Calculations on holes in barium indium tantalum oxide (BaInTaO5) [#15] with HSE06 + spin-orbit coupling yield a Seebeck coefficient at 600 K (doping 1e+18 per cm³) of 752 μV/K, a Seebeck coefficient at 600 K (doping 1e+19 per cm³) of 554 μV/K, a Seebeck coefficient at 600 K (doping 1e+20 per cm³) of 356 μV/K and a Seebeck coefficient at 600 K (doping 1e+21 per cm³) of 158 μV/K.
With r2SCAN+U and HSE06, we obtain for FeTi4(PO4)6 [#2] a static dielectric constant of 11.9.
With r2SCAN+U+rVV10, we obtain for cobalt chromium chloride (CoCrCl6) [#5] a volume of 21.3 Å³/atom.
Calculations on AgBC4P4 [#215] with GGA-PBEsol yield a volume of 26.7 Å³/atom.
Calculations on wolframite-type GaTaO4 (300 K) with r²SCAN yield a lattice thermal conductivity of 9.4 W/(m K), an isotopically pure lattice thermal conductivity of 9.5 W/(m K), a lattice thermal conductivity in 100 nm grains of 6.1 W/(m K), a lattice thermal diffusivity of 3.3 mm²/s, an isochoric heat capacity of 2.89 MJ/(m³ K) and a heat capacity weighted anharmonic linewidth percent of frequency of 1.9.
With GGA-PBEsol, we obtain for full-Heusler Co2MnSb a lowest optical phonon at the zone centre (negative if imaginary) of 199.5 cm⁻¹.
With r²SCAN, we obtain for the Sc-Mg-Ag compound ScMg6Ag [#187] an interband ε2 (0.5 eV) of 199, an interband ε2 (0.75 eV) of 87, an interband ε2 (1 eV) of 52, an interband ε2 (1.25 eV) of 32, an interband ε2 (1.5 eV) of 27 and an interband ε2 (2 eV) of 17.
With r²SCAN, we obtain for zirconium nickel silicide (ZrNi2Si2) [#129] a colour CIELAB (L*) of 75, a colour CIELAB (a*) of 0.00, a colour CIELAB (b*) of 2 and a colour CIELAB (C*) of 2.
With r²SCAN, we obtain for SrMg2Ni2 [I4/mmm] a colour CIELAB (L*) of 84, a colour CIELAB (a*) of 0.00, a colour CIELAB (b*) of -2 and a colour CIELAB (C*) of 2.
With r²SCAN, we obtain for Gd3SbO3 [#12] (600 K) a median free path (heat carriers) of 10 nm, a median speed (heat carriers) of 2.1 km/s and a median lifetime (heat carriers) of 4.7 ps.
With r²SCAN, we obtain for omega-WB2 an elastic constant C33 of 716 GPa, an elastic constant C44 of 242 GPa and an elastic constant C66 of 238 GPa.
With r²SCAN, we obtain for the (10-10) face of Ni-Ga compound Ni2Ga [#194] (outermost layer NiGa, subsurface 2 Ni) a surface energy of 2.08 J/m2.
With r2SCAN + spin-orbit coupling, we obtain for the Sr-Cd-Bi compound SrCdBi2 [#139] (remark: The undoped crystal's own electrons and holes change the coefficient by 10 μV/K or more up to 10²⁰ per cm³ at 300 K, up to 10²¹ at 600 K and up to 10²¹ at 900 K, and the second set's often at heavier doping and lower temperature too. Those values, of which some even have their sign reversed, hang on the overlap, and on giving electrons and holes the same relaxation time. r2SCAN can close a real gap. HSE06 gives these bands no gap) a undoped Seebeck coefficient with scattering by density of states (300 K) of -105 μV/K, a undoped Seebeck coefficient with scattering by density of states (600 K) of -116 μV/K and a undoped Seebeck coefficient with scattering by density of states (900 K) of -110 μV/K.
Calculations on In6N5As [P31m] with GGA-PBEsol (remark: without LO-TO splitting) yield a highest zone-center phonon frequency of 554 cm-1.
With GGA-PBEsol, we obtain for hafnium tantalum nitride (HfTa5N6) [#187] a phonon-limited resistivity at 300 K of 25.8 μΩ cm.
Calculations on ScHf4CoPd14 [P4/m] with GGA-PBEsol yield a formation energy of -0.85 eV/atom.
With r2SCAN+rVV10, we obtain for a neutral Si vacancy in Ta4SiTe4 [Pbam] (Si-rich) a formation energy of 5.11 eV.
With optB86b-vdW, we obtain for iron nickel boride (Fe3NiB2) [#42] (remark: doubtful: it includes the strain energy of another functional's geometry) a formation energy of -0.29 eV/atom.
With r2SCAN+U+rVV10, we obtain for bismuth copper cobalt oxide (Bi2CuCoO6) [#2] (remark: the magnetic order is undecided) a net magnetic moment of 0.00 μB/atom.
With r2SCAN + spin-orbit coupling, we obtain for conduction-band electrons in scandium indium tin fluoride (ScInSnF6) [#156] a highest power factor over relaxation time (300 K) of 12 ×10¹⁰ W/(m K² s), a highest power factor over relaxation time (600 K) of 29 ×10¹⁰ W/(m K² s) and a highest power factor over relaxation time (900 K) of 37 ×10¹⁰ W/(m K² s).
With HSE, we obtain for sodium americium bromide (Na3AmBr6) [#146] a calculated band gap of 2.54 eV.
Calculations on the (103) face of Ba-Au-Sn compound Ba3Au4Sn4 [#71] with r²SCAN yield a work function of 3.00 eV.
Calculations on holes in magnesium rhodium beryllium boride (Mg2Rh5BeB2) [#127] with r2SCAN + spin-orbit coupling (remark: The undoped crystal's own electrons and holes change the coefficient by 10 μV/K or more up to 10²¹ per cm³ at 300 K, up to 10²¹ at 600 K and up to 10²¹ at 900 K, and the second set's often at heavier doping and lower temperature too. Those values hang on the overlap, and on giving electrons and holes the same relaxation time. r2SCAN can close a real gap) yield a Seebeck coefficient at 300 K (doping 1e+18 per cm³) of 1 μV/K, a Seebeck coefficient at 300 K (doping 1e+19 per cm³) of 1 μV/K, a Seebeck coefficient at 300 K (doping 1e+20 per cm³) of 1 μV/K and a Seebeck coefficient at 300 K (doping 1e+21 per cm³) of 1 μV/K.
With r2SCAN with HSE06 band edges, we obtain for Zn vacancy in ZnSb2O6 [P42/mnm] (in the growth that favours it most) (remark: further charges may be stable) a formation energy with Fermi level at valence band top (charge +2) of 3.09 eV, a formation energy with Fermi level at valence band top (charge 0) of 5.04 eV, a formation energy with Fermi level at valence band top (charge -1) of 5.55 eV and a formation energy with Fermi level at valence band top (charge -2) of 6.80 eV.